{"formula": "trigonal TiPt2Se3Te3", "sg": "P3m1, no. 156", "xc": "r2SCAN+rVV10", "volume of the unit cell (9 atoms) [Å³]": 217.9, "volume per atom [Å³]": 24.21}
{"formula": "cubic YGa3", "sg": "Pm-3m, no. 221", "xc": "r2SCAN meta-GGA", "volume of the unit cell [Å³]": 76.60, "number of atoms in the cell": 4}
{"formula": "hexagonal SrNi5", "sg": "P6/mmm, no. 191", "xc": "r2SCAN meta-GGA", "volume of the unit cell (6 atoms) [Å³]": 84.78, "volume per atom [Å³]": 14.13}
{"formula": "orthorhombic Zr2V2SnGe", "sg": "Imma, no. 74", "xc": "HSE12s", "volume of the unit cell [Å³]": 432.5, "number of atoms in the cell": 24, "volume per atom [Å³]": 18.02}
{"formula": "cubic Zr3Ge", "sg": "Pm-3m, no. 221", "xc": "r2SCAN+rVV10", "volume of the unit cell [Å³]": 80.62, "number of atoms in the cell": 4}
{"formula": "Ti2Te3", "sg": "R-3c", "xc": "r2SCAN+rVV10", "volume of the unit cell (hexagonal axes) [Å³]": 774.0, "number of atoms in the cell": 30}
{"formula": "orthorhombic ScFeZn", "sg": "Imma, no. 74", "xc": "r2SCAN meta-GGA", "volume of the unit cell (12 atoms) [Å³]": 188.3}
{"formula": "antifluorite Mg2Pb", "xc": "GGA-PBE", "volume of the unit cell [Å³]": 350.1, "number of atoms in the cell": 12, "volume per atom [Å³]": 29.18}
{"formula": "Na2LaBiS4", "sg": "C2", "xc": "r2SCAN+rVV10", "volume of the unit cell [Å³]": 388.8, "number of formula units Z": 2}
{"formula": "CoPtAl", "sg": "Cmcm", "xc": "r2SCAN meta-GGA", "volume of the unit cell (12 atoms) [Å³]": 162.0}
{"formula": "orthorhombic Ti4Zn3Al", "sg": "Pmmm, no. 47", "xc": "r2SCAN+rVV10", "volume of the unit cell (Z = 1) [Å³]": 123.4, "volume per atom [Å³]": 15.42}
{"formula": "Rb2Hf6N9", "sg": "R-3", "xc": "r2SCAN meta-GGA", "volume of the unit cell (hexagonal axes, Z = 3) [Å³]": 784.4, "volume per atom [Å³]": 15.38}